DFT results

NbCoNiAl (F-43m)
functional: DFT-r2SCAN
density of states within about 0.4 eV of the Fermi level: 0.651 states/eV per atom
spin polarisation near the Fermi level: -41.51 %
largest spin moment on one atom: 1.450 μB

Ba2Ga3Si (Fmmm), substitutional In impurity at the Si site, 1 of 4 replaced
functional: DFT-HSE06
density of states within about 0.4 eV of the Fermi level: 0.376 states/eV per atom

Co3Ni (P4/mmm)
functional: HSE12
density of states within about 0.4 eV of the Fermi level: 0.338 states/eV per atom
spin polarisation near the Fermi level: -46.51 %
largest spin moment on one atom: 2.001 μB

IrNiSi (F-43m)
functional: rev-vdW-DF2
density of states within about 0.4 eV of the Fermi level: 0.410 states/eV per atom

CoPtCu12 (R-3)
functional: DFT-HSE06
remark: not the ground state
density of states within about 0.4 eV of the Fermi level: 0.253 states/eV per atom
spin polarisation near the Fermi level: -3.35 %
largest spin moment on one atom: 2.026 μB
energy of mixing from PtCu6 and CoCu6 in the R-3 structure: 1.646 meV/atom

Y4C5 (Pbam), substitutional Zr impurity at the Y site (5-fold site), 1 of 16 replaced
functional: DFT-PBEsol
remark: doubtful: the cells may differ in a second way, such as a distortion that only some of them made, so their differences needn't come from the stated change
density of states within about 0.4 eV of the Fermi level: 0.310 states/eV per atom

TaNb2N3 (P31m), lattice parameters set to TaW2N3 values
functional: DFT-HSE06
density of states within about 0.4 eV of the Fermi level: 0.207 states/eV per atom

Zr2NiSi3 (Fmmm)
functional: DFT-HSE06
density of states within about 0.4 eV of the Fermi level: 0.204 states/eV per atom

Yb3Si5 (P31m)
functional: optB86b-vdW
density of states within about 0.4 eV of the Fermi level: 0.381 states/eV per atom

Pt3Pd7 (P-1), substitutional Ag impurity at the Pd site (site 1 of 4), 1 of 21 replaced
functional: HISS
density of states within about 0.4 eV of the Fermi level: 0.965 states/eV per atom

ordered NbWS3.5Se0.5 (P1)
functional: GFN1-xTB (tight binding)
density of states within about 0.4 eV of the Fermi level: 0.756 states/eV per atom

Sc6InGa (P4/mmm), Li substituting for Ga, 1 in 4
functional: r2SCAN+SOC
density of states within about 0.4 eV of the Fermi level: 1.353 states/eV per atom

BaIr4Si4 (I4/m)
functional: MS-PBEl
density of states within about 0.4 eV of the Fermi level: 0.266 states/eV per atom

TaWSe3Te (P3m1)
functional: DFT-r2SCAN
density of states within about 0.4 eV of the Fermi level: 0.386 states/eV per atom

U2BiSbTe2 (P21/m), superlattice period 2 + 2
functional: AM05
density of states within about 0.4 eV of the Fermi level: 2.318 states/eV per atom
spin polarisation near the Fermi level: 86.01 %
largest spin moment on one atom: 2.419 μB

MoSi3C4 (Pmm2), neutral Mo vacancy, 32-atom cell
functional: HSE12s
density of states within about 0.4 eV of the Fermi level: 0.197 states/eV per atom

MoRuIrO6 (P-3m1), at 6 GPa
functional: DFT-r2SCAN
density of states within about 0.4 eV of the Fermi level: 0.264 states/eV per atom
spin polarisation near the Fermi level: -8.24 %
largest spin moment on one atom: 1.770 μB

MoRu3Ge4 (R3)
functional: DFT-PBEsol
density of states within about 0.4 eV of the Fermi level: 0.633 states/eV per atom

BaPtCu (P-6m2), neutral Cu vacancy, 24-site supercell
functional: HSE12
density of states within about 0.4 eV of the Fermi level: 0.267 states/eV per atom

CaLaTeSe (P4/mmm), superlattice period 3 + 3
functional: DFT-PBEsol
density of states within about 0.4 eV of the Fermi level: 0.400 states/eV per atom

Zr4GaPN2 (P-6m2), substitutional O impurity at the N site, 1 of 8 replaced
functional: DFT-r2SCAN
density of states within about 0.4 eV of the Fermi level: 0.322 states/eV per atom

Ca2MgAg3Al4 (C222), substitutional Zn impurity at the Al site (site 1 of 3), 1 of 12 replaced
functional: DFT-PBEsol
density of states within about 0.4 eV of the Fermi level: 0.494 states/eV per atom

Mn3Ge (I4/mmm), neutral Ge vacancy, 32-site supercell
functional: DFT-r2SCAN
density of states within about 0.4 eV of the Fermi level: 0.586 states/eV per atom
spin polarisation near the Fermi level: -35.69 %
net spin moment of the cell: 12.82 μB
largest spin moment on one atom: 3.750 μB

NaCa3Ta4N8 (R-3m)
functional: DFT-r2SCAN
density of states within about 0.4 eV of the Fermi level: 0.288 states/eV per atom

SnHg2Cd3Se6 (C2)
functional: DFT-PBEsol
density of states within about 0.4 eV of the Fermi level: 0.159 states/eV per atom

Ta2WAl (P4/mmm)
functional: OFR2
density of states within about 0.4 eV of the Fermi level: 0.564 states/eV per atom

Pt2NiGa (P4/mmm), substitutional Zn impurity at the Pt site, 1 of 16 replaced
functional: SG4
density of states within about 0.4 eV of the Fermi level: 0.756 states/eV per atom

Ti9Fe2Au16 (I4/mmm), small pair separation
functional: DFT-r2SCAN
remark: doubtful
density of states within about 0.4 eV of the Fermi level: 0.486 states/eV per atom
spin polarisation near the Fermi level: -25.95 %
net spin moment of the cell: 0.745 μB
largest spin moment on one atom: 2.647 μB

Sr3TiAl2O9 (P-3m1), neutral Al vacancy, 45-site supercell
functional: DFT-PBEsol
density of states within about 0.4 eV of the Fermi level: 0.723 states/eV per atom

SnGe13 (P1), neutral Ge interstitial, 28-site supercell
functional: optB88-vdW
density of states within about 0.4 eV of the Fermi level: 0.162 states/eV per atom

Sc3SnO2 (P63/mmc)
functional: DFT-r2SCAN
density of states within about 0.4 eV of the Fermi level: 0.459 states/eV per atom
shear modulus (Hill average): 80.82 GPa
Young's modulus (Hill average): 200.7 GPa
elastic constant C11: 234.2 GPa
elastic constant C12: 66.64 GPa
elastic constant C13: 85.58 GPa

Np2Te5 (P42/nmc), ε = +1.5% along [110], all other strain components zero
functional: DFT-HSE06
density of states within about 0.4 eV of the Fermi level: 0.544 states/eV per atom
spin polarisation near the Fermi level: 47.26 %
largest spin moment on one atom: 3.724 μB